Simulation summary

CuPdO2 in Pmmm by r2SCAN => unit cell volume (Z = 1) 46.68 Å³
KRbMnF₅ in Pmmm by LDA+U => volume of the conventional unit cell 130.0 Å³, number of formula units Z 1
Ca₂Ni₃As in R-3m by vdW-DF2 => volume of the unit cell (hexagonal axes) 317.5 Å³, number of atoms in the cell 18
MgAs₂P₂ in P2₁/c by HSE06 => volume of the conventional unit cell 215.9 Å³, number of atoms in the cell 10
WMoSe3Te in P3m1 by LDA => volume of the unit cell 124.6 Å³, number of atoms in the cell 6
CsAlTe₂ in Ama2 by PET-OMAD-S (machine-learned potential) => volume of the unit cell 702.9 Å³, number of atoms in the cell 16
Y₃GaO in Cmcm by r²SCAN+rVV10 => volume of the unit cell (Z = 4) 417.2 Å³
SrPdSi in P6₃/mmc by HSE06 => cell volume 142.6 Å³, number of formula units Z 2
niobium disulfide (NbS₂) in I4₁/amd by PBE => unit cell volume 232.6 Å³, number of formula units Z 4
Ca₂SnS₄ in I-4 by r²SCAN+rVV10 => unit cell volume 421.8 Å³, number of formula units Z 2
Mn₃CdTe₄ in P-43m by PBEsol (remark: not the ground state) => unit-cell volume 251.0 Å³, number of atoms in the cell 8, volume per atom 31.38 Å³
PtNiSi₂ in Pmc2₁ by r2SCAN => cell volume (8 atoms) 107.7 Å³
BeSiO₃ in Ibam by HSE06 => volume of the conventional unit cell 424.4 Å³, number of formula units Z 8, volume per atom 10.61 Å³
Sb₃AsTe₆ in P2₁/m by HSE06+D3 => volume of the conventional unit cell (Z = 2) 614.8 Å³
Cs₂TiTe₃O₁₂ in R-3m by r2SCAN => volume of the unit cell (hexagonal axes) 792.2 Å³, number of atoms in the cell 54
X2-scandium oxyorthosilicate by r²SCAN+rVV10 => volume of the unit cell 741.8 Å³, number of atoms in the cell 64
iron monosilicide (FeSi) in Pnma by r2SCAN => cell volume V 96.24 Å³, number of formula units Z 4
Ta₃ZrVN₅ in P3m1 by r²SCAN-L => cell volume 107.5 Å³, number of atoms in the cell 10
NiAl5 in C2/m by LDA => unit-cell volume (12 atoms) 168.3 Å³, volume per atom 14.02 Å³
La3InO6 in Cmc21 by r2SCAN => conventional cell volume 658.4 Å³, number of atoms in the cell 40
CsNaBiS₂ in Pc by r²SCAN+rVV10 => volume of the unit cell (20 atoms) 653.0 Å³
Sn7Cl2F12 in P-6 by r2SCAN => unit cell volume (Z = 1) 367.5 Å³
Rb₄U₃PuSe₈ in R-3m by r²SCAN+rVV10 => unit-cell volume (hexagonal axes) 1531 Å³, number of formula units Z 3, volume per atom 31.90 Å³
MgYAu₄ in F-43m by rVV10 => cell volume (24 atoms) 504.6 Å³, volume per atom 21.03 Å³
RaSnCl₆ in R-3 by r²SCANh => unit cell volume (hexagonal axes) 651.9 Å³, number of atoms in the cell 24, volume per atom 27.16 Å³
ZrTi₂NiSi₄ in Pm by LDA => unit cell volume (8 atoms) 117.7 Å³
ordered GaP₀.₂₅As₀.₅Sb₀.₂₅ in Pmm2 by r2SCAN => unit cell volume (8 atoms) 187.8 Å³
TaWMo₂As₄ in Amm2 by r2SCAN => unit cell volume 263.2 Å³, number of atoms in the cell 16
La₂GeMoO₈ in I-4 by r²SCAN+SOC => cell volume V 327.6 Å³, number of atoms in the cell 24
NiCoB₂ in Pmn2₁ by SevenNet-l3i5 (machine-learned potential) => conventional cell volume (8 atoms) 63.54 Å³, volume per atom 7.942 Å³
TaWGe2 in P4/mmm by PBE => unit cell volume (Z = 1) 70.61 Å³
LiFeVO₄ in Pnma by r²SCAN+U => unit cell volume (28 atoms) 312.5 Å³